crystal & space group & method & remark & result \\
\hline
HgZnSe2 & P63mc & r²SCAN & - & cell volume 207.6 Å³; number of atoms in the cell 8 \\
Y3O4Cl & Cmcm & r²SCAN & - & cell volume 542.7 Å³; number of atoms in the cell 32 \\
In2CdSiO6 & Cmc2_1, orthorhombic & r²SCAN & - & cell volume 489.6 Å³; number of atoms in the cell 40 \\
AsSbSeTe2 & P2_1/m, monoclinic & PBE+D3(BJ) & - & cell volume 275.1 Å³; number of atoms in the cell 10; volume per atom 27.51 Å³ \\
SnZn4SiO8 & F-43m, cubic & PBE+D3(BJ) & - & cell volume (56 atoms) 607.3 Å³; volume per atom 10.85 Å³ \\
BiSbO3 & I41md & PBE & - & cell volume (Z = 8) 754.0 Å³; volume per atom 18.85 Å³ \\
HfTi2W3N6 & P3m1 & PBEsol & - & cell volume 120.5 Å³; number of atoms in the cell 12 \\
Rh4Mg9Sc11 & Cmmm, orthorhombic & r²SCAN & - & cell volume (Z = 2) 1015 Å³ \\
Sc4PAsBi2 & P2/m, monoclinic & rVV10 & - & cell volume 189.6 Å³; number of formula units Z 1 \\
IrPTe & Pbca, orthorhombic & r²SCAN & - & cell volume 454.8 Å³; number of atoms in the cell 24; volume per atom 18.95 Å³ \\
La2AsTe & Cmme, orthorhombic & PET-MAD-S 1.6 (machine-learned potential) & - & cell volume (32 atoms) 1020 Å³ \\
Ni2TiNa2S4 & C2/m, monoclinic & PBEsol & - & cell volume (18 atoms) 293.7 Å³ \\
tetragonal barium titanium oxide & - & LDA+U & doubtful & cell volume (5 atoms) 62.20 Å³; volume per atom 12.44 Å³ \\
AlGa5P4Sb2 & Cm, monoclinic & r²SCAN & - & cell volume 553.0 Å³; number of atoms in the cell 24 \\
C18H15NO2 & P2_1, monoclinic & rVV10 & doubtful: the cell isn't fully relaxed & cell volume 662.3 Å³; number of atoms in the cell 72 \\
Ti5CN4 & R-3m, rhombohedral & PBE & - & cell volume (hexagonal axes, 30 atoms) 291.3 Å³ \\
GaIn7NSb7 & Cm, monoclinic & PET-OMat-S (machine-learned potential) & - & cell volume 1038 Å³; number of atoms in the cell 32 \\
Rh3CuAl4 & P4/mmm & r²SCAN & - & cell volume (8 atoms) 105.1 Å³; volume per atom 13.14 Å³ \\
Ni3Pt2 & C2/m, monoclinic & EAM (force field) & - & cell volume (10 atoms) 121.2 Å³ \\
AlBNP & P3m1, trigonal & PET-OMAD-S (machine-learned potential) & - & cell volume 45.65 Å³; number of formula units Z 1 \\
Al5N2PAs2 & R3m, rhombohedral & PBEsol & - & cell volume (hexagonal axes, Z = 3) 507.3 Å³ \\
cubic perovskite calcium ruthenium trioxide & - & PBEsol & - & cell volume (5 atoms) 57.81 Å³ \\
Cu3VO4 (copper(I) orthovanadate) & I-42m, tetragonal & PBE & - & cell volume (16 atoms) 190.1 Å³; volume per atom 11.88 Å³ \\
Y2IrPd3 & R-3m & HSE06 & - & cell volume (hexagonal axes, 18 atoms) 330.3 Å³; volume per atom 18.35 Å³ \\
Sn3Ge & P3m1, trigonal & PBE & - & cell volume 132.4 Å³; number of formula units Z 1; volume per atom 33.11 Å³ \\
GeS2 (germanium(IV) sulfide) & P3_121, trigonal & PET-MAD-S 1.6 (machine-learned potential) & - & cell volume (9 atoms) 210.7 Å³ \\
Ba2Sr2As2O & I4/mmm & MACE-MPA-0 (machine-learned potential) & - & cell volume 424.0 Å³; number of formula units Z 2 \\
WAu2S4 & P-42m, tetragonal & rev-vdW-DF2 & - & cell volume 172.3 Å³; number of atoms in the cell 7 \\
YZnIn & Imm2 & r²SCAN & - & cell volume (12 atoms) 272.5 Å³ \\
Ga5IrReSi & C2/m, monoclinic & r²SCAN & - & cell volume 565.8 Å³; number of formula units Z 4 \\
Ni3Fe6SmGd2 & R-3m, rhombohedral & PBE+U & - & cell volume (hexagonal axes, Z = 3) 557.3 Å³; volume per atom 15.48 Å³ \\
TiNbS4 & P-1, triclinic & vdW-DF & - & cell volume 127.6 Å³; number of formula units Z 1 \\